Simulation summary

CoIrNi2 (P4/mmm, #123); PBEsol+DMFT; electronic heat capacity coefficient γ 30.788 mJ/(mol K²)